Calculated properties

La2OScY (P4/mmm) was studied in r²SCAN+rVV10, where its real part of the dielectric function at 633 nm equals -6.5 and its absorptive part ε_2 of the complex permittivity for 633 nm light equals 18. As2Pb2Sr (R-3m) was studied in r²SCAN+rVV10, where its real part of the dielectric function at 633 nm equals 20 and its absorptive part ε_2 of the complex permittivity for 633 nm light equals 9.3. Au2CuZn6 (C2/m) was studied in r²SCAN, where its real part of the dielectric function at 633 nm equals -23 and its absorptive part ε_2 of the complex permittivity for 633 nm light equals 21. CuNiScTi (F-43m) was studied in r²SCAN, where its real part of the dielectric function at 633 nm equals -2.8 and its absorptive part ε_2 of the complex permittivity for 633 nm light equals 10.